{"compound": "Pd5InAs", "space_group": "P4/mmm", "method": "r²SCAN", "net moment [μB/formula unit]": 0.00}
{"compound": "CuCdGaS3", "space_group": "C2221", "method": "HSE06+D3", "net moment [μB/formula unit]": 0.00}
{"compound": "Na2PtP", "space_group": "Cmcm", "method": "r2SCAN+rVV10", "net moment [μB/formula unit]": 0.00}
{"compound": "Th2Se3S", "space_group": "Pmn21", "method": "r2SCAN+rVV10", "net moment [μB/formula unit]": 0.00}
{"compound": "zinc-blende ZnSe", "space_group": "F-43m", "method": "HSEsol", "net moment [μB/formula unit]": 0.00}
{"compound": "MnS", "space_group": "Pbcm", "method": "r²SCAN", "net moment [μB/formula unit]": 0.00}
{"compound": "LiAc3V2O9", "space_group": "C2", "method": "r2SCAN+U", "net moment [μB/formula unit]": 0.00}
{"compound": "RhBe3", "space_group": "P6_3/mmc", "method": "r²SCAN", "net moment [μB/formula unit]": 0.00}
{"compound": "Ga2SiTe", "space_group": "P-4m2", "method": "r2SCAN+rVV10", "net moment [μB/formula unit]": 0.00}
{"compound": "YCrO3", "space_group": "Pnma", "method": "AM05", "remark": "not the ground state", "net moment [μB/formula unit]": 3.0}
{"compound": "CaMgF4", "space_group": "I4_1/a", "method": "GGA-PBE", "net moment [μB/formula unit]": 0.00}
{"compound": "ScCr(BO3)2", "space_group": "R-3", "method": "r2SCAN+U", "net moment [μB/formula unit]": 3.0}
{"compound": "TaV2C3", "space_group": "P-3m1", "method": "r²SCAN", "net moment [μB/formula unit]": 0.00}
{"compound": "LaNiIr", "space_group": "Imma", "method": "r²SCAN", "net moment [μB/formula unit]": 0.00}
{"compound": "YbIn2Se4", "space_group": "Cccm", "method": "r2SCAN+rVV10", "net moment [μB/formula unit]": 0.00}
{"compound": "hexagonal BaAl2O4", "space_group": "P63", "method": "HSE", "net moment [μB/formula unit]": 0.00}